Computed values

When Ta4GeSn3 (Cm) is calculated with r2SCAN, the mean distance from the Ta site to its 4 nearest neighbours is 2.886 Å.